Calculated properties

[r2SCAN with spin–orbit coupling] CaSO4 (P6422), hole carriers: thermopower S with 1e+18 carriers/cm³ at 900 K = 810 uV/K, thermopower S with 1e+19 carriers/cm³ at 900 K = 612 uV/K, thermopower S with 1e+20 carriers/cm³ at 900 K = 414 uV/K, thermopower S with 1e+21 carriers/cm³ at 900 K = 219 uV/K
[PET-OMat-S+D3(BJ) (machine-learned potential)] Cu2ZnSiSSe3 (Cm), +1.6% biaxial strain in the (001) plane (remark: without LO-TO splitting): ω_max(Γ) = 448 1/cm
[DFT-r2SCAN] (110) clinopyroxene CaMgGe2O6 surface, O-terminated, with Ca beneath, from the bulk band edges: valence band maximum below the vacuum level = 6.5 eV
[r2SCAN+rVV10 with HSE06 band edges] monoclinic Ga2O3 (100)/SrAl4O7 (100): barrier height for holes going from Ga2O3 to SrAl4O7 = -0.89 eV, barrier height for electrons going from SrAl4O7 to Ga2O3 = -2.31 eV
[DFT-r2SCAN] Co4Ir5 (I4/mmm): formation energy = 0.1 eV atom⁻¹
[r2SCAN+rVV10] MoO3 (100) covered by SrTl (110): minimum interfacial distance = 2.33 Å, interfacial dipole shift = -3.50 eV
[r2SCAN+U] SrTi4O8 (P-1): vibrational Helmholtz free energy at 50 K = 68 meV/atom, vibrational Helmholtz free energy at 100 K = 67 meV/atom, vibrational Helmholtz free energy at 200 K = 59 meV/atom, vibrational Helmholtz free energy at 298 K = 44 meV/atom, vibrational Helmholtz free energy at 600 K = -37 meV/atom, vibrational Helmholtz free energy at 1000 K = -200 meV/atom
[DFT-r2SCAN] Ag2SeO3 (P21/c): C11 = 65.5 GPa, C12 = 42.3 GPa, C13 = 36.8 GPa, C22 = 58.6 GPa, C23 = 43.1 GPa, C33 = 48.3 GPa
[r2SCAN+rVV10] CrO3 (Ama2): slope of ω(P) for the highest-energy phonon = 1.0 cm-1/GPa, Grüneisen parameter of the highest-frequency mode = 0.02, minimum Grüneisen coefficient of vibrational modes with wavenumbers of at least 50 cm-1 = -0.21, bulk modulus of elasticity = 20 GPa
[r2SCAN+U] (10-10) hexagonal perovskite BaNiO3 surface, Ba-terminated, with O beneath: filled surface-state position with respect to the VB maximum = 0.16 eV, scalar surface stress ½ Tr f (positive if tensile) = 1.3 N/m
[vdW-DF-cx] ZrSeHI, 2D form, two layers, parallel, Se over Zr: calculated E_g (direct) = 0.300 eV
[DD-r2SCANH with spin-orbit coupling] TlLuS2 (R-3m): calculated E_gap = 1.9 eV
[DFT-r2SCAN] CaZnSi2O6 clinopyroxene, at 300 K: κ_ph ∥ a = 4.2 W/m·K, lattice thermal conductivity κ_l in the b direction = 3.8 W/m·K, lattice thermal conductivity along [001] = 7.5 W/m·K
[DFT-r2SCAN] hP12-WB2 (P63/mmc): average phonon frequency of the W atoms = 167 1/cm, average phonon frequency of the B atoms = 637 1/cm
[DFT-r2SCAN] Nb2MoAu (Fm-3m) (remark: without LO-TO splitting): ω_max(Γ) = 204 1/cm
[DFT-HSE06] AgCuHgGeSe4 (I-4): calculated E_g (direct) = 0.399 eV, reciprocal of the direction-averaged inverse hole effective mass = 0.132 m_0
[r2SCAN+rVV10] Zr2Se3S3 (Pm): hull distance = 50 meV/atom, E_coh = 4.97 eV atom⁻¹, ρ = 4.67 g/cc
[DFT-r2SCAN] MgZr2Cu6 (P6/mmm): electric field gradient V_zz at Mg = -0.48 ×10²¹ V/m², EFG asymmetry parameter η at the Mg site = 0.00, magnitude of the Mg quadrupole coupling constant = 2.29 MHz, position of the highest-frequency peak in the magnesium NQR spectrum = 0.687 MHz, electric field gradient V_zz at Zr = 6.63 ×10²¹ V/m², EFG asymmetry parameter η at the Zr site = 0.00
[HSE12s] La4PTe3 (R-3m): calculated E_gap = 0.0 eV
[PET-OMat-S (machine-learned potential)] Fe3Co4Si (P4/mmm): bulk elastic modulus = 158 GPa
[BEEF-vdW] Hf2CoSb (P21/m) (remark: doubtful: it includes the strain energy of another functional's geometry): formation energy = -0.4 eV atom⁻¹
[r2SCAN+U] TbCuB5O10 (Ibam) (remark: 4f levels left out): calculated minimum direct band gap = 2.89 eV
[r2SCAN+rVV10] BaAgP (P63/mmc), at 300 K: κ_L = 4.3 W/m·K, isotopically pure κ_ph = 4.3 W/m·K, lattice thermal conductivity including grain-boundary scattering (100 nm grains) = 3.1 W/m·K, phonon thermal diffusivity = 2.8 mm²/s, volumetric heat capacity at constant volume = 1.55 MJ/(m³ K), heat-capacity-weighted phonon–phonon linewidth in per cent of frequency = 1.3
[DFT-HSE06] CuAuWTe4 (P-42c): calculated minimum direct band gap = 1.14 eV